Simulation summary

When Ni2PdSn4 in R-3m is calculated with r²SCAN, the volume per atom is 19.1 Å³ per atom.
When Ba2ScSnO6 in Fm-3m is calculated with PBEsol, the volume per atom is 14.2 Å³ per atom.
We ran PBEsol on Cu2CdGeSe2Te2 in P1 (50% unlike-species pairs, P1 ordering) and found that its volume per atom is 25.5 Å³ per atom.
We ran r2SCAN+rVV10 on Cs2LiRhBr6 in P-3m1 and found that its volume per atom is 30.2 Å³ per atom.